Computed values

orthorhombic TiNbNi [#69] / DFT (PBEsol) / volume of the conventional unit cell (24 atoms) 353.8 Å³ / volume per atom 14.74 Å³